{"compound": "La2Rh4GaP3", "space_group": "P-4m2, tetragonal", "method": "DFT-r2SCAN", "E_f [eV atom⁻¹]": -1.14}
{"compound": "Sc2Ni8ZnAu", "space_group": "P-4m2, tetragonal", "system": "1:1 superlattice", "method": "SevenNet-0 (machine-learned potential)", "E_f [eV atom⁻¹]": -0.40}